- CsRb$_2$SiF$_7$ [P4/mbm]: DFT-r2SCAN mean vibrational wavenumber of the Cs sublattice 64 cm-1, mean vibrational wavenumber of the Rb sublattice 83 cm-1, mean vibrational wavenumber of the Si sublattice 562 cm-1, mean vibrational wavenumber of the F sublattice 311 cm-1
- TiGe$_2$O$_6$ [C2/c]: DFT-r2SCAN mean vibrational wavenumber of the Ti sublattice 332 cm-1, mean vibrational wavenumber of the Ge sublattice 298 cm-1, mean vibrational wavenumber of the O sublattice 478 cm-1
- Ba$_3$NiON$_2$ [P4/mmm]: DFT-r2SCAN mean vibrational wavenumber of the Ba sublattice 92 cm-1, mean vibrational wavenumber of the Ni sublattice 208 cm-1, mean vibrational wavenumber of the O sublattice 209 cm-1, mean vibrational wavenumber of the N sublattice 376 cm-1
- PtGe2 [Pnnm]: DFT-r2SCAN mean vibrational wavenumber of the Pt sublattice 110 cm-1, mean vibrational wavenumber of the Ge sublattice 171 cm-1
- CuIn$_3$Sb$_2$Te$_2$ [P$\bar{4}$m2]: r²SCAN+rVV10 mean vibrational frequency 116 cm-1, Debye temperature from the mean phonon frequency 223 K, largest phonon band gap 0 cm-1, vibrational zero-point energy 21.6 meV per atom, isochoric specific heat capacity (298 K) 0.213 J g⁻¹ K⁻¹
- LaAuIn [P$\bar{6}$2m]: DFT-r2SCAN mean vibrational wavenumber of the La sublattice 97 cm-1, mean vibrational wavenumber of the Au sublattice 73 cm-1, mean vibrational wavenumber of the In sublattice 104 cm-1
- Cs$_3$Re$_3$S$_4$I$_4$ [Fm$\bar{3}$m]: r²SCAN+rVV10 mean vibrational wavenumber of the Cs sublattice 51 cm-1, mean vibrational wavenumber of the Re sublattice 202 cm-1, mean vibrational wavenumber of the S sublattice 296 cm-1, mean vibrational wavenumber of the I sublattice 69 cm-1
- CuFeV$_4$O$_{12}$ [C2]: r²SCAN+U mean vibrational wavenumber of the Cu sublattice 122 cm-1, mean vibrational wavenumber of the Fe sublattice 219 cm-1, mean vibrational wavenumber of the V sublattice 395 cm-1, mean vibrational wavenumber of the O sublattice 417 cm-1
- Nb2Ru3Ge2 [R3m]: DFT-r2SCAN mean vibrational wavenumber of the Nb sublattice 193 cm-1, mean vibrational wavenumber of the Ru sublattice 190 cm-1, mean vibrational wavenumber of the Ge sublattice 180 cm-1
- Ag$_2$FeGeS$_4$ [I$\bar{4}$]: DFT-r2SCAN mean vibrational wavenumber of the Ag sublattice 68 cm-1, mean vibrational wavenumber of the Fe sublattice 177 cm-1, mean vibrational wavenumber of the Ge sublattice 201 cm-1, mean vibrational wavenumber of the S sublattice 253 cm-1
- YNi3 [R-3m]: DFT-r2SCAN mean vibrational wavenumber of the Y sublattice 142 cm-1, mean vibrational wavenumber of the Ni sublattice 184 cm-1
- La$_3$Fe$_2$O$_{10}$ [C2/m]: r²SCAN+U mean vibrational wavenumber of the La sublattice 111 cm-1, mean vibrational wavenumber of the Fe sublattice 298 cm-1, mean vibrational wavenumber of the O sublattice 385 cm-1